DFT results

## tetragonal Au<sub>2</sub>InSn (space group I-4m2)
TM results
unit cell volume: 161.9 Å³
number of formula units Z: 2